According to GGA-PBE, SiGe [P6₃/mmc] has a unit-cell volume of 73.69 Å³, a number of atoms in the cell of 4 and a volume per atom of 18.42 Å³.
At the PET-OMAD-S (machine-learned potential) level, K₂MgSnSe₄ [I-4] shows a unit-cell volume of 496.9 Å³, a number of atoms in the cell of 16 and a volume per atom of 31.06 Å³.
At the r²SCAN level, Li₅NdB₁₆O₂₈ [P1] shows a unit-cell volume of 483.5 Å³ and a number of formula units Z of 1.
At the r²SCAN+rVV10 level, Ti2SnS5Se [P3m1] shows a unit-cell volume of 190.2 Å³, a number of formula units Z of 1 and a volume per atom of 21.13 Å³.
According to LDA, LaB12Pb [P4/mmm] has a unit-cell volume of 140.8 Å³ and a number of formula units Z of 1.
At the r²SCAN+U level, Mg₆ZnMnO₈ [P4/mmm] shows a unit-cell volume of 153.9 Å³, a number of atoms in the cell of 16 and a volume per atom of 9.620 Å³.
According to r²SCAN+U, Na₂CoTcO₄ [P2/m] has a unit-cell volume of 87.20 Å³ and a number of formula units Z of 1.
According to r²SCAN+rVV10, BaSrAu₂As₂ [P-3m1] has a unit-cell volume of 153.8 Å³ and a number of atoms in the cell of 6.
At the r²SCAN+rVV10 level, zinc-blende indium monoarsenide shows a unit-cell volume of 225.0 Å³ and a number of atoms in the cell of 8.
At the GGA-PBEsol level, Ga₂AlP₃ [P3m1] shows a unit-cell volume of 121.3 Å³, a number of formula units Z of 1 and a volume per atom of 20.22 Å³.
According to GGA-PBEsol, CaZn₃O₄ [P-4m2] has a unit-cell volume of 103.4 Å³, a number of atoms in the cell of 8 and a volume per atom of 12.92 Å³.
According to GGA-PBEsol, titanium [P6/mmm] has a unit-cell volume of 49.42 Å³, a number of atoms in the cell of 3 and a volume per atom of 16.47 Å³.
According to r²SCAN, LaIn [Pmma] has a unit-cell volume of 120.4 Å³, a number of formula units Z of 2 and a volume per atom of 30.10 Å³.
According to r²SCAN+U, Li₂V₅O₁₃ [P1] has a unit-cell volume (20 atoms) of 273.2 Å³.
According to HSE12, Pb4Se3Te [Cmmm] has a unit-cell volume of 489.4 Å³, a number of formula units Z of 2 and a volume per atom of 30.59 Å³.
At the GGA-PBEsol level, HfIr₂In [I4/mmm] shows a unit-cell volume of 132.8 Å³, a number of atoms in the cell of 8 and a volume per atom of 16.60 Å³.